Mn2FeAl (Imm2), (001) surface, ending in MnFe over MnAl; r²SCAN; work function: 3.84 eV
Fe2VSi (Fm-3m), (111) surface, ending in Fe over Si; r²SCAN; work function: 3.44 eV
Ba2 Sb1 (100) surface (I4/mmm); r2SCAN+rVV10; work function: 2.56 eV
Ba4 Ga5 Sn1 Sr1 (10-11) surface (P-6m2), terminated by BaGa over Ba; r²SCAN; work function: 2.26 eV
CaLa2Si2S2 (R-3m), (01-15) surface; r²SCAN; work function: 3.38 eV
O6 Sc3 Zr1 (100) surface (P2_1/m), terminated by Sc over O; r²SCAN; work function: 3.83 eV
Ag1 Ba1 Cu1 Sb2 (100) surface (P4/nmm), d_slab = 4.7 Å; TM; work function: 3.61 eV
β-tungsten (110) surface, d_slab = 15.1 Å; GGA-PBEsol; work function: 4.74 eV [measured: W (Im-3m): work function 5.25 eV ((110) face, clean surface)]
Co3 In2 S2 (10-11) surface (R-3m), terminated by CoIn over S; r²SCAN; work function: 4.27 eV
Fe4 Ru1 Si5 (105) surface (P4/mmm), treated as non-magnetic; r²SCAN; work function: 4.95 eV
Hf1 Sb1 Ti1 (112) surface (I4/mmm); r²SCAN; work function: 3.95 eV
As1 Au1 Ba1 (10-12) surface (P6_3/mmc), terminated by AuAs over 2 Ba; r2SCAN+rVV10; work function: 3.13 eV
WB3 (tungsten triboride) (P-3m1), (01-11) face; r²SCAN; work function: 5.09 eV
CaSi2 (calcium disilicide) (I4_1/amd), (112) face, terminated by Si over Ca; r²SCAN; work function: 3.96 eV
Ga1 Ge1 Rh1 (101) surface (P2_1/m); r²SCAN; work function: 4.33 eV
Mo3 N2 (0001) surface (R-3m), terminated by a half-occupied layer of N over Mo; r²SCAN; work function: 5.55 eV